{"formula": "BrF3", "sg": "Cmc21", "xc": "rev-vdW-DF2", "remark": "doubtful", "unit cell volume (Z = 4) [Å³]": 260.3, "volume per atom [Å³]": 16.27}
{"formula": "La2CoIr", "sg": "Amm2", "xc": "r2SCAN", "unit cell volume [Å³]": 194.2, "number of atoms in the cell": 8}
{"formula": "Sc3Mg6ReAu8Sn9", "sg": "Imm2", "xc": "r2SCAN", "unit cell volume (54 atoms) [Å³]": 1210, "volume per atom [Å³]": 22.40}
{"formula": "VTe2", "sg": "P-3m1", "xc": "PET-OMat-S (machine-learned potential)", "unit cell volume [Å³]": 82.24, "number of formula units Z": 1, "volume per atom [Å³]": 27.41}
{"formula": "SbFeO3", "sg": "P4mm", "xc": "rev-vdW-DF2", "unit cell volume (5 atoms) [Å³]": 63.84, "volume per atom [Å³]": 12.77}
{"formula": "Zr4CP2N", "sg": "P-3m1", "xc": "r2SCAN", "unit cell volume (Z = 1) [Å³]": 124.1, "volume per atom [Å³]": 15.51}
{"formula": "zinc-blende ZnS", "sg": "F-43m", "xc": "LDA", "unit cell volume [Å³]": 151.6, "number of atoms in the cell": 8}
{"formula": "ZnTe", "sg": "F-43m", "xc": "SOGGA", "unit cell volume (Z = 4) [Å³]": 220.7}